Computed values

MoPt2-type VNi2, -0.8% biaxial strain in the (001) plane by r2SCAN → longest distance from Ni to its first shell of neighbours 2.545 Å, strain normal to the (001) plane 0.587 %